According to HSE03, In3Al2N4Sb (R3m, No. 160) has a conventional cell volume (hexagonal axes, 30 atoms) of 491.8 Å³. At the r2SCAN level, ZrTa2C3 (Immm, No. 71) shows a conventional cell volume of 139.9 Å³ and a number of atoms in the cell of 12. According to MS-B86bl, Cs2H2SSe (P-1, No. 2) has a conventional cell volume (Z = 2) of 447.1 Å³. At the r2SCAN level, TcCu49Ge6 (Pm, No. 6) shows a conventional cell volume (56 atoms) of 665.8 Å³. At the r2SCAN level, ScFeO3 (Amm2, No. 38) (remark: not the ground state) shows a conventional cell volume (Z = 2) of 128.6 Å³ and a volume per atom of 12.86 Å³. At the SevenNet-0 (machine-learned potential) level, Hf3SiO (Cmcm, No. 63) shows a conventional cell volume of 320.5 Å³ and a number of atoms in the cell of 20. At the PBEsol level, TiCo (Pnma, No. 62) shows a conventional cell volume of 102.2 Å³ and a number of atoms in the cell of 8. At the r2SCAN level, Ba2Si2O5(OH)2·H2O (Fdd2) shows a conventional cell volume (128 atoms) of 1664 Å³. At the PET-OMAD-S (machine-learned potential) level, Ga2SbP (P-4m2) shows a conventional cell volume (4 atoms) of 96.03 Å³. According to r2SCAN, In2SeS2 (Cc) has a conventional cell volume of 548.4 Å³ and a number of formula units Z of 4. According to PET-MAD-S 1.6 (machine-learned potential), TaNbC2 (C2/m, No. 12) has a conventional cell volume of 269.4 Å³ and a number of formula units Z of 6. At the PBEsol level, K2Sb2Al2O7 (P-3m1, No. 164) shows a conventional cell volume (13 atoms) of 223.6 Å³. At the GFN1-xTB (tight binding) level, CoSi (C2/m, No. 12) shows a conventional cell volume of 197.8 Å³ and a number of formula units Z of 8. At the r2SCAN+U level, columbite-type CdV2O6 shows a conventional cell volume (36 atoms) of 398.2 Å³. At the r2SCAN+rVV10 level, Cs2In2TeS3 (C2/c, No. 15) shows a conventional cell volume of 2184 Å³ and a number of atoms in the cell of 64. According to r2SCAN+SOC, WMo5 (Cmmm, No. 65) has a conventional cell volume of 188.3 Å³, a number of formula units Z of 2 and a volume per atom of 15.69 Å³.